Simulation summary

r2SCAN meta-GGA run on CaGaTaO5 in C2/c, #15 finished: band gap pressure coefficient = 15.5 meV/GPa, computed bandgap volume deformation potential α_V = -1.58 eV, computed rate of change of the minimum vertical gap with the natural logarithm of volume = -1.44 eV, B = 102 GPa
r²SCAN+rVV10 run on NaFeS2 in C2/m, #12 finished: band gap pressure coefficient = -99.9 meV/GPa, computed bandgap volume deformation potential α_V = 2.09 eV, computed rate of change of the minimum vertical gap with the natural logarithm of volume = 1.94 eV, logarithmic derivative of the magnetic moment with respect to volume = 0.30, B = 20.9 GPa
r2SCAN meta-GGA run on K6MgO4 in P6_3mc, #186 finished: band gap pressure coefficient = 88.0 meV/GPa, computed bandgap volume deformation potential α_V = -3.44 eV, computed rate of change of the minimum vertical gap with the natural logarithm of volume = -3.44 eV, B = 39.1 GPa
r²SCAN+rVV10 run on C6H8N4O2 in P2_1/c, #14 finished: band gap pressure coefficient = -8.9 meV/GPa, computed bandgap volume deformation potential α_V = 0.22 eV, computed rate of change of the minimum vertical gap with the natural logarithm of volume = 0.07 eV, B = 24.6 GPa
r²SCAN+rVV10 run on chalcopyrite AgAlTe2 finished: band gap pressure coefficient = 84.5 meV/GPa, computed bandgap volume deformation potential α_V = -4.22 eV, computed rate of change of the minimum vertical gap with the natural logarithm of volume = -4.22 eV, B = 50.0 GPa
r2SCAN meta-GGA run on KBrO4 in Pnma, #62 finished: band gap pressure coefficient = -3.7 meV/GPa, computed bandgap volume deformation potential α_V = 0.08 eV, computed rate of change of the minimum vertical gap with the natural logarithm of volume = 0.11 eV, B = 20.3 GPa
r²SCAN+rVV10 run on CdS in P6_3mc, #186 finished: band gap pressure coefficient = 36.0 meV/GPa, computed bandgap volume deformation potential α_V = -2.27 eV, computed rate of change of the minimum vertical gap with the natural logarithm of volume = -2.27 eV, B = 63.1 GPa [experiment: CdS (hexagonal, P63mc): bulk modulus 59 GPa (polycrystal, 293 K); CdS (wurtzite, P63mc): pressure slope of the gap 45 meV/GPa (direct gap)]
r2SCAN meta-GGA run on SrLaCuRuO6 in Pc, #7 finished: band gap pressure coefficient = -23.5 meV/GPa, computed bandgap volume deformation potential α_V = 3.36 eV, computed rate of change of the minimum vertical gap with the natural logarithm of volume = 2.92 eV, logarithmic derivative of the magnetic moment with respect to volume = 0.07, B = 143 GPa
r²SCAN+rVV10 run on Mn2GeSe4 in I-42m, #121 finished: band gap pressure coefficient = -47.9 meV/GPa, computed bandgap volume deformation potential α_V = 1.46 eV, computed rate of change of the minimum vertical gap with the natural logarithm of volume = 2.13 eV, logarithmic derivative of the magnetic moment with respect to volume = 0.18, B = 30.6 GPa
r²SCAN+rVV10 run on ReH7C2O5 in P-1, #2 finished: band gap pressure coefficient = -21.3 meV/GPa, computed bandgap volume deformation potential α_V = 0.41 eV, computed rate of change of the minimum vertical gap with the natural logarithm of volume = 0.00 eV, B = 19.2 GPa
r2SCAN meta-GGA run on Ba2MgSeO6 in Fm-3m, #225 finished: band gap pressure coefficient = 46.1 meV/GPa, computed bandgap volume deformation potential α_V = -6.02 eV, computed rate of change of the minimum vertical gap with the natural logarithm of volume = -6.02 eV, B = 131 GPa
r2SCAN meta-GGA run on SrB5O7F3 in Cmc21 finished: band gap pressure coefficient = 134 meV/GPa, computed bandgap volume deformation potential α_V = -4.69 eV, computed rate of change of the minimum vertical gap with the natural logarithm of volume = -4.69 eV, B = 34.9 GPa
r²SCAN+rVV10 run on C10H13BiCl2O2 in P-1, #2 finished: band gap pressure coefficient = -5.3 meV/GPa, computed bandgap volume deformation potential α_V = 0.06 eV, computed rate of change of the minimum vertical gap with the natural logarithm of volume = 0.10 eV, B = 12.2 GPa
r²SCAN+rVV10 run on BaMg2Sb2 in I4/mmm, #139 finished: band gap pressure coefficient = -59.6 meV/GPa, computed bandgap volume deformation potential α_V = 2.26 eV, computed rate of change of the minimum vertical gap with the natural logarithm of volume = 2.81 eV, B = 38.0 GPa
r²SCAN+rVV10 run on BiCu2AlSe4 in I-42m, #121 finished: band gap pressure coefficient = -18.8 meV/GPa, computed bandgap volume deformation potential α_V = 1.21 eV, computed rate of change of the minimum vertical gap with the natural logarithm of volume = 1.02 eV, B = 64.2 GPa
r²SCAN+rVV10 run on C8H9NO3 in P-1, #2 finished: band gap pressure coefficient = -18.9 meV/GPa, computed bandgap volume deformation potential α_V = 0.26 eV, computed rate of change of the minimum vertical gap with the natural logarithm of volume = 0.08 eV, B = 13.7 GPa
r2SCAN meta-GGA run on NaCl-type BaO finished: band gap pressure coefficient = -43.4 meV/GPa, computed bandgap volume deformation potential α_V = 3.29 eV, computed rate of change of the minimum vertical gap with the natural logarithm of volume = 3.29 eV, B = 75.9 GPa [experiment: bulk modulus 66.2 GPa (6-coordinated)]
r²SCAN+rVV10 run on Bi2Se2S in R3m, #160 finished: band gap pressure coefficient = -139 meV/GPa, computed bandgap volume deformation potential α_V = 4.27 eV, computed rate of change of the minimum vertical gap with the natural logarithm of volume = 4.27 eV, B = 30.7 GPa